{"formula": "YPd2Sn", "sg": "P21/m", "xc": "r2SCAN", "unscreened plasma energy of free electrons [eV]": 4.55, "least unscreened plasma energy over polarisations [eV]": 4.19, "lowest plasmon [eV]": 12.79, "plasmonic quality −ε1/ε2 at 633 nm": 0.48, "sunlight absorbed by an opaque piece [%]": 44, "daylight through a 10 nm film [%]": 46}